| Compound | Symmetry | Case | Functional | Remark | Result | experiment |
|---|---|---|---|---|---|---|
| CoCrO₄ (cobalt chromate) | Cmcm, #63 | - | r²SCAN+U | - | energy above hull 0.0 meV/atom; density 4.07 g/cm³ | CoCrO4 (phase not stated): density = 4 g/cm³ (298 K) |
| KCuMgS₂ | P2/c, #13 | - | r²SCAN shifted to the HSE06 gap | - | refractive index at long wavelengths 2.01; electronic permittivity 4.06; refractive index at 589 nm 2.09; birefringence at long wavelengths 0.053; birefringence at 589 nm 0.066; Abbe number 18 | - |
| Ba3SrPa2O9 | C2 | - | r²SCAN + spin-orbit coupling | - | valence spin splitting 38 meV; valence spin splitting coefficient α 0.28 eV Å; conduction spin splitting 61 meV | - |
| (0 0 1)-oriented Mg₄CdS₅ surface | I-4m2, #119 | a half-occupied layer of Cd termination above S, from the bulk band edges | HSE06 | - | surface ionization energy 6.58 eV | - |
| HfCu2P2 | P-3m1 | - | r2SCAN | - | mean Bader charge (Hf) 1.89 e; mean Bader charge (Cu) 0.29 e; mean Bader charge (P) -1.23 e | - |
| Ga₄AlSb₅ | R3m, #160 | - | r²SCAN+rVV10 | - | mean Bader basin volume (Ga) 20.7 Å³; mean Bader basin volume (Al) 10.0 Å³; mean Bader basin volume (Sb) 38.7 Å³ | - |
| Hg₃ZnS₂Te₂ | Pmm2, #25 | +1.2% biaxial strain in the (001) plane | Stillinger-Weber (force field) | - | energy relative to the unstrained cell 1.325 meV/atom; mean in-plane stress, positive in tension 0.634 GPa | - |
| C₁₃H₁₀CrO₅ | P-1, #2 | - | r²SCAN+rVV10 shifted to the HSE06 gap | - | refractive index at long wavelengths 1.90; electronic permittivity 3.59; refractive index at 589 nm 1.98; birefringence at long wavelengths 0.123; birefringence at 589 nm 0.182; Abbe number 13 | - |
| R-3c AlF₃ (0001)/P6₃/mmc Na₃Sb (0001) | - | - | r²SCAN+rVV10 with HSE06 band edges | - | valence offset (film less substrate) -7.61 eV; conduction offset (film less substrate) 2.25 eV | - |
| LaRh₃P | I4mm, #107 | - | r2SCAN | - | bulk modulus 164 GPa | - |
| K2PbIn2O6 | Cmcm | - | r2SCAN | - | shear modulus 37 GPa; Young's modulus 96 GPa | - |
| FeB4 | P63/mmc | Al substituting for B (7-fold site), 1 in 32 | PBEsol+DMFT | - | largest lasting moment of a d shell in the paramagnet 0.682 μB; largest instantaneous moment of a d shell 1.812 μB | - |
| Ti₆O | P-31c, #163 | - | anisotropic Eliashberg theory in r²SCAN | - | superconducting temperature by anisotropic Eliashberg theory in r2SCAN, with any correction for spin-orbit coupling 1.6 K | - |
| GdNiP2 | P4/nmm | - | r2SCAN | doubtful: it includes the strain energy of another functional's geometry | energy of formation -1.04 eV/atom | - |
| UTe₂Br₂ | C2/m, #12 | - | r²SCAN+rVV10 | - | hole mass (at 2° from [101]) 0.77 m_e; hole mass (along [10−1]) 1.1 m_e; hole mass (along b) 22 m_e | - |
| Ba₃Cu₂Sb₄ | C2/m, #12 | - | r²SCAN+rVV10 | - | reflectance (450 nm) 36 %; reflectance (550 nm) 36 %; reflectance (633 nm) 34 %; reflectance (650 nm) 33 % | - |
| BaPb₃Te₄ | Cmmm, #65 | - | r²SCAN+rVV10 | - | shear modulus 22 GPa; Young's modulus 56 GPa | - |
| Sc₄CoPd₃Bi₄ | P-43m, #215 | double counting: fixed, bands: pbesol, kelvin: 600 | PBEsol+DMFT at 600 K with a fixed double counting | - | magnetic ions' share of the states at the poorer edge of the gap by DMFT, taken as 0 if there is no gap or a wide band sets it 0.00 % | - |
| B5N3PAs | Imm2 | - | GW (G₀W₀@HSE06) | - | calculated smallest direct gap 1.613 eV | - |
| La₂Cu₂O₂TeS | P4mm, #99 | - | r2SCAN | - | rms displacement along one axis at 0 K (La) 0.034 Å; rms displacement along one axis at 0 K (Cu) 0.060 Å; rms displacement along one axis at 0 K (O) 0.057 Å; rms displacement along one axis at 0 K (Te) 0.039 Å; rms displacement along one axis at 0 K (S) 0.055 Å | - |
| HfZr₅N₂ | C2, #5 | - | PBEsol | - | density of states within about 0.4 eV of the Fermi level 0.720 states/eV per atom; shear modulus (Hill average) 66.50 GPa; Young's modulus (Hill average) 173.2 GPa; highest zone-centre vibration of the computed cell 516.8 cm⁻¹; energy of mixing from Hf3N and Zr3N in the P6322 structure 0.16 meV/atom; Poisson's ratio (Hill average) 0.302 | - |
| Au2Al | Pnma | - | r2SCAN | - | permittivity at 633 nm (ε1) -19; permittivity at 633 nm (ε2) 26 | - |
| K₃Tm₂YSe₆ | C2/m, #12 | - | HSE06 | 4f levels left out | calculated band gap 2.76 eV | - |
| HgCd₄S₅ | R3m, #160 | - | r²SCAN with spin-orbit coupling | - | band gap with spin-orbit coupling in r2SCAN 0.94 eV | - |
| SrTi₄(AsO₄)₆ | R-3, #148 | - | r2SCAN | - | bulk modulus 60 GPa | - |
| LaMg₃Bi₃ | R-3, #148 | hydrogen at an interstitial site | r²SCAN+rVV10 with HSE06 band edges | - | transition level above valence band (0/-1) 0.01 eV; transition level below conduction band (0/-1) 1.03 eV | - |
| MgPd₆Ga | P4/mmm, #123 | - | HSE06 | - | lowest optical phonon at the zone centre (negative if imaginary) 86.01 cm⁻¹ | - |
| LuPtAl | Pnma, #62 | - | r2SCAN | - | mean Bader basin volume (Lu) 14.5 Å³; mean Bader basin volume (Pt) 33.1 Å³; mean Bader basin volume (Al) 8.5 Å³ | - |
| Ba3Ge2Si2 | Immm | +1.5% biaxial strain in the (001) plane | PET-OMAD-S (machine-learned potential) | - | energy relative to the unstrained cell 2.755 meV/atom; mean in-plane stress, positive in tension 1.015 GPa | - |
| Mg₂PSe | R3m, #160 | - | r2SCAN | - | mean Bader charge (Mg) 1.67 e; mean Bader charge (P) -1.69 e; mean Bader charge (Se) -1.66 e | - |
| ε-FeSi-type nickel monosilicide | - | -1.2% uniaxial strain along [111] | HSE06 | - | density of states within about 0.2 eV of the Fermi level 0.245 states/eV per atom; energy relative to the unstrained cell 1.151 meV/atom; uniaxial stress, positive in tension -2.575 GPa | - |
| GeTeSe | Immm | - | r²SCAN + spin-orbit coupling | The undoped crystal's own electrons and holes change the coefficient by 10 μV/K or more up to 10²¹ per cm³ at 300 K, up to 10²¹ at 600 K and up to 10²¹ at 900 K, and the second set's often at heavier doping and lower temperature too. Those values hang on the overlap, and on giving electrons and holes the same relaxation time. r2SCAN can close a real gap | undoped conductivity over relaxation time (a, 300 K) 100 ×10¹⁸ per Ω m s; undoped conductivity over relaxation time (a, 600 K) 110 ×10¹⁸ per Ω m s; undoped conductivity over relaxation time (a, 900 K) 120 ×10¹⁸ per Ω m s; undoped conductivity over relaxation time (b, 300 K) 26 ×10¹⁸ per Ω m s; undoped conductivity over relaxation time (b, 600 K) 29 ×10¹⁸ per Ω m s; undoped conductivity over relaxation time (b, 900 K) 31 ×10¹⁸ per Ω m s | - |